Computed values

C₆H₄CuN₄O₂ [#14]
functional: r2SCAN+rVV10
hole mass (at 4° from c): 22 m_e

Cr4AlB6 [Cmmm]
functional: r²SCAN
shear modulus: 193 GPa
Young's modulus: 453 GPa
Poisson ratio: 0.17
density: 5.33 g/cm³
hydrostatic bulk modulus: 229 GPa
universal anisotropy index: 0.06

Cs2LiCeCl6 [Fm-3m]
functional: r2SCAN+U
formation energy: -2.45 eV per atom

La₃Pd₄Al₇ [#12]
functional: r²SCAN
absorption of a small sphere in water (400 to 700 nm): 18 μm²/μm³
absorption of a small sphere in water (700 to 1350 nm): 4.1 μm²/μm³